{"formula": "MgRh6Zn", "sg": "C2/m", "xc": "r2SCAN", "ε′(633 nm)": -13, "absorptive part ε_2 of the complex permittivity for 633 nm light": 38}
{"formula": "La₂Au₄InSn₃", "sg": "P4̄m2", "xc": "r2SCAN", "ε′(633 nm)": -2.0, "absorptive part ε_2 of the complex permittivity for 633 nm light": 23}